First-principles data

We ran r²SCAN with HSE06 band edges on a Ba vacancy (V(Ba)) in BaBe2Si2O7 [Pmn21, #31] (growth conditions giving the lowest defect formation energy) and found that its formation energy with Fermi level in mid gap is 0.35 eV.
When La3NbS5 [P21/m] is calculated with r²SCAN+rVV10, the density is 5.10 g/cm³, the energy above competing phases is 105 meV/atom, the cohesive energy is 6.02 eV/atom and the states at Fermi level is 0.24 per eV per atom.